r2SCAN meta-GGA run on YIr2O6 [P-31m] finished: band gap pressure coefficient = -0.7 meV/GPa, calculated bandgap volume deformation potential α_V = 0.11 eV, calculated logarithmic volume derivative of the minimum direct bandgap = -0.82 eV, slope of ln(magnetic moment) vs. ln(volume) = 0.30, bulk modulus −V(∂P/∂V) = 157 GPa
PBEsol against the same mixture relaxed again run on Nd3Ru4Ge13 [Pm-3n], compare: mixture finished: PBEsol decomposition energy ΔE_decomp (compound minus competing-phase mixture) = 33 meV/atom
r2SCAN meta-GGA run on Sc₂Mg₂C [No. 166] finished: n(Sc 3d) per atom summed over filled states = 1.8, mean energy of the filled scandium 3d states measured from the Fermi level = -2.00 eV, n(C 2p) per atom summed over filled states = 3.5, mean energy of the filled carbon 2p states measured from the Fermi level = -2.39 eV
r2SCAN meta-GGA run on HfGe [Cmcm] finished: DOS at E_F with SOC = 0.24 per eV per atom
r2SCAN meta-GGA run on Tl₄CaPu₃O₁₂ [No. 229] finished: energy above the convex hull = 69 meV/atom, E_coh per atom = 4.93 eV/atom, ρ = 9.31 g/cm³, SOC-corrected formation energy = -2.255 eV/atom
r2SCAN meta-GGA run on CaLaPt₂ [No. 38] finished: ρλ figure of merit along the worst transport axis = 20.8 ×10⁻¹⁶ Ω m²
r2SCAN meta-GGA run on Mg6Ni2Ag [Immm] finished: ⟨q_Bader⟩(Mg) = 1.40 e, ⟨q_Bader⟩(Ni) = -2.82 e, ⟨q_Bader⟩(Ag) = -2.76 e
r2SCAN meta-GGA run on SrAg₂GaGe [No. 107] finished: real part of the dielectric function at 633 nm = -2.7, absorptive part ε_2 of the complex permittivity for 633 nm light = 10